DFT results

r2SCAN meta-GGA gives Cu6Sn5 with gold occupying 6 out of 12 copper sites and zinc occupying 5 out of 10 tin sites a volume change on forming from the elements of 2.60 %, a heat of formation of -0.107 eV/atom and an energy above competing phases of 0.040 eV/atom. r2SCAN meta-GGA gives ordered Hf0.5Zr0.5Pt2Al in P-6m2 an energy above hull of 0.0 meV/atom, a cohesive energy of 6.48 eV/atom, a states at Fermi level of 0.48 per eV per atom, an unenhanced Sommerfeld coefficient of 4.52 mJ/(mol K²), a density of 13.45 g/cm³ and a formation energy with spin-orbit coupling of -1.226 eV/atom. r2SCAN meta-GGA predicts that Y2Mn2Co15 in R-3m has an energy above hull of 2 meV/atom, a cohesive energy of 4.61 eV/atom, a states at Fermi level of 0.58 per eV per atom, an unenhanced Sommerfeld coefficient of 26.0 mJ/(mol K²) and a density of 7.95 g/cm³. r2SCAN meta-GGA gives SrHg in Pm-3m an energy above hull of 0.0 meV/atom, a cohesive energy of 1.71 eV/atom, a states at Fermi level of 0.62 per eV per atom, an unenhanced Sommerfeld coefficient of 2.94 mJ/(mol K²), a density of 7.66 g/cm³ and a formation energy with spin-orbit coupling of -0.640 eV/atom. r2SCAN meta-GGA gives NiRhZn in P-3m1 an energy above hull of 72 meV/atom, a cohesive energy of 4.07 eV/atom, a states at Fermi level of 0.41 per eV per atom, an unenhanced Sommerfeld coefficient of 2.88 mJ/(mol K²) and a density of 10.04 g/cm³. r2SCAN+rVV10 gives AgIn12Bi6 in R-3 an energy above hull of 89 meV/atom, a cohesive energy of 2.59 eV/atom, a states at Fermi level of 0.44 per eV per atom, an unenhanced Sommerfeld coefficient of 19.6 mJ/(mol K²), a density of 8.26 g/cm³ and a formation energy with spin-orbit coupling of 0.051 eV/atom. PBEsol+DMFT gives Co10NiPtAl4 in Imm2 (-4.5% uniaxial strain along [100]) an electronic heat capacity coefficient γ of 142.90 mJ/(mol K²). PBEsol+DMFT gives a (100)-oriented surface of GdPd2Si in Pnma (3.7-Å-thick slab) an electronic heat capacity coefficient γ of 5.956 mJ/(mol K²). r2SCAN meta-GGA predicts that Mg2AgAu9 in P4/mmm has an energy above hull of 8 meV/atom, a cohesive energy of 3.38 eV/atom, a states at Fermi level of 0.28 per eV per atom, an unenhanced Sommerfeld coefficient of 7.9 mJ/(mol K²), a density of 15.41 g/cm³ and a formation energy with spin-orbit coupling of -0.291 eV/atom. r2SCAN meta-GGA predicts that HfZn2Al in P4/mmm has an energy above hull of 0.0 meV/atom, a cohesive energy of 3.58 eV/atom, a states at Fermi level of 0.27 per eV per atom, an unenhanced Sommerfeld coefficient of 2.56 mJ/(mol K²), a density of 8.66 g/cm³ and a formation energy with spin-orbit coupling of -0.357 eV/atom. r2SCAN meta-GGA predicts that Hf4Zr2In3C3 in C2/c has an energy above hull of 0.0 meV/atom, a cohesive energy of 6.40 eV/atom, a states at Fermi level of 0.24 per eV per atom, an unenhanced Sommerfeld coefficient of 6.7 mJ/(mol K²), a density of 9.90 g/cm³ and a formation energy with spin-orbit coupling of -0.827 eV/atom. r2SCAN meta-GGA predicts that Zr10CoBi6 in P-31m has an energy above hull of 18 meV/atom, a cohesive energy of 4.86 eV/atom, a states at Fermi level of 0.79 per eV per atom, an unenhanced Sommerfeld coefficient of 31.8 mJ/(mol K²), a density of 9.48 g/cm³ and a formation energy with spin-orbit coupling of -0.393 eV/atom. r2SCAN+rVV10 gives Bi4In2S9 in P-3c1 an isochoric heat capacity (50 K) of 136 J/(mol K), an isochoric heat capacity (100 K) of 249 J/(mol K), an isochoric heat capacity (200 K) of 330 J/(mol K), an isochoric heat capacity (298 K) of 352 J/(mol K), an isochoric heat capacity (600 K) of 369 J/(mol K) and an isochoric heat capacity (1000 K) of 372 J/(mol K). PBEsol+DMFT predicts that Ti2NbTe4 in C2/m (+1.5% isotropic strain within the (001) plane) has an electronic heat capacity coefficient γ of 36.855 mJ/(mol K²). PBEsol+DMFT gives Ba2CoZnN2 in Pmmm an electronic heat capacity coefficient γ of 104.16 mJ/(mol K²). PET-OMAD-S (machine-learned potential) gives scandium oxyfluoride (ScOF) in Pnma a lowest optical phonon at the zone centre (negative if imaginary) of 124.8 cm⁻¹, a mean linear thermal expansion coefficient at 300 K of 10.43 10⁻⁶/K, a mean Grüneisen parameter at 300 K of 1.453, a heat capacity at constant pressure at 300 K of 59.88 J/(mol K) and an entropy at 298.15 K of 52.35 J/(mol K). r2SCAN meta-GGA gives Nb3Ru in Pm-3n an energy above hull of 9 meV/atom, a cohesive energy of 6.64 eV/atom, a states at Fermi level of 0.75 per eV per atom, an unenhanced Sommerfeld coefficient of 7.08 mJ/(mol K²) and a density of 9.28 g/cm³. r2SCAN meta-GGA predicts that ScCo2Zn4 in I4/mmm has an energy above hull of 20 meV/atom, a cohesive energy of 2.97 eV/atom, a states at Fermi level of 0.43 per eV per atom, an unenhanced Sommerfeld coefficient of 7.00 mJ/(mol K²) and a density of 7.29 g/cm³. r2SCAN meta-GGA predicts that ZrFeCo in Imma has an energy above hull of 47 meV/atom, a cohesive energy of 5.24 eV/atom, a states at Fermi level of 0.73 per eV per atom, an unenhanced Sommerfeld coefficient of 5.16 mJ/(mol K²) and a density of 7.89 g/cm³. r2SCAN, harmonic, at constant volume gives Na4Li7Cu3SnTe9 in C2221 a harmonic heat capacity at 298 K by r2SCAN of 559 J/(mol K). r2SCAN meta-GGA predicts that CsPb2F7 in Cmmm has an energy above hull of 85 meV/atom, a cohesive energy of 3.67 eV/atom, a states at Fermi level of 0.24 per eV per atom, an unenhanced Sommerfeld coefficient of 5.5 mJ/(mol K²), a density of 5.97 g/cm³ and a formation energy with spin-orbit coupling of -2.358 eV/atom. r2SCAN meta-GGA gives KCuCrSe3 in P21/m an energy above hull of 3 meV/atom, a cohesive energy of 3.47 eV/atom, a states at Fermi level of 0.27 per eV per atom, an unenhanced Sommerfeld coefficient of 3.84 mJ/(mol K²) and a density of 4.67 g/cm³. r2SCAN, harmonic predicts that K2Pd3Te4 in Fddd (element: K) has a ratio of the lowest phonon gap's upper edge to its lower (1 if there is no gap) by r2SCAN of 1.07, a zero-point energy by r2SCAN of 19.6 meV per atom, a vibrational entropy at 298 K by r2SCAN of 417.6 J/(mol K), a mean frequency of K's vibrations by r2SCAN of 73 cm⁻¹, a mean force constant of K by r2SCAN of 13 N/m and a root-mean-square displacement of K along one axis at 0 K by r2SCAN of 0.0794 Å. r2SCAN, harmonic, at constant volume predicts that Ba5MgSc2Mo2O15 in R-3m has a harmonic heat capacity at 298 K by r2SCAN of 505 J/(mol K). r2SCAN meta-GGA predicts that Ca2Pt12Ge7 in P-3 has an energy above hull of 4 meV/atom, a cohesive energy of 5.38 eV/atom, a states at Fermi level of 0.40 per eV per atom, an unenhanced Sommerfeld coefficient of 19.9 mJ/(mol K²), a density of 13.8 g/cm³ and a formation energy with spin-orbit coupling of -0.606 eV/atom. PBEsol+DMFT predicts that TiSn in P63/mmc has an electronic heat capacity coefficient γ of 3.374 mJ/(mol K²). r2SCAN meta-GGA predicts that Mg2NbPt3Bi3 in Cc has an energy above hull of 39 meV/atom, a cohesive energy of 4.27 eV/atom, a states at Fermi level of 0.06 per eV per atom, an unenhanced Sommerfeld coefficient of 1.26 mJ/(mol K²), a density of 11.23 g/cm³ and a formation energy with spin-orbit coupling of -0.457 eV/atom. r2SCAN meta-GGA predicts that YPd5P2 in Immm has an energy above hull of 65 meV/atom, a cohesive energy of 4.71 eV/atom, a states at Fermi level of 0.50 per eV per atom, an unenhanced Sommerfeld coefficient of 9.44 mJ/(mol K²) and a density of 8.74 g/cm³. PBEsol+DMFT gives V3Se2 in I4/mmm (cell parameters taken from V3Te2) an electronic heat capacity coefficient γ of 10.990 mJ/(mol K²). r2SCAN meta-GGA predicts that HfV2Ru5B2 in P4/mbm has an energy above hull of 205 meV/atom, a cohesive energy of 6.33 eV/atom, a states at Fermi level of 0.25 per eV per atom, an unenhanced Sommerfeld coefficient of 6.0 mJ/(mol K²), a density of 10.41 g/cm³ and a formation energy with spin-orbit coupling of -0.377 eV/atom. PBEsol+DMFT gives Co3RuAg6Cu6 in Pm (-0.5% [100] uniaxial strain) an electronic heat capacity coefficient γ of 139.92 mJ/(mol K²). PBEsol+DMFT predicts that MoSi2-type Ti2Pd in I4/mmm (+2.25% [100]/[001] shear strain) has an electronic heat capacity coefficient γ of 5.091 mJ/(mol K²).